When MgIn2Hf3Ir6 (space group Immm) is calculated with DFT (r2SCAN), the volume of the conventional unit cell is 398.5 Å³ and the number of formula units Z is 2.

We ran DFT (r2SCAN) on hexagonal Ca3Sb5Ta (space group P63/mcm) and found that its volume of the conventional unit cell (18 atoms) is 480.8 Å³.

When orthorhombic Al2NiY (space group Cmcm) is calculated with DFT (r2SCAN), the volume of the conventional unit cell (16 atoms) is 283.7 Å³.

When hexagonal Ba2Cs (space group P63/mmc) is calculated with DFT (LDA) (remark: doubtful), the volume of the conventional unit cell is 809.4 Å³ and the number of atoms in the cell is 12.